With r2SCAN, we obtain for In$_9$SnBi$_2$ (space group #123) (remark: doubtful: it includes the strain energy of another functional's geometry) an energy of formation of 0.1 eV/atom.
Calculations on Ta$_3$WMo$_2$ (space group #123) with LDA yield an energy of formation of -0.2 eV/atom.